formula, space group, case, functional, result, observed
KCu4AsS4, P21, -, r²SCAN, computed minimum direct band gap 1.47 eV, -
AgPb2BrCl4, C2/m, -, r²SCAN+rVV10, computed minimum direct band gap 3.19 eV; computed energy gap including spin-orbit interaction 2.50 eV, -
CuGa5Te8, C2, -, HSE, computed minimum direct band gap 0.83 eV; computed energy gap including spin-orbit interaction 0.62 eV; computed minimum vertical band gap in the presence of SOC 0.62 eV, -
FeSi-type osmium monosilicide, P213, on the r2SCAN structure, r²SCANh, computed minimum direct band gap 1.15 eV, band gap = 0.34 eV (cubic)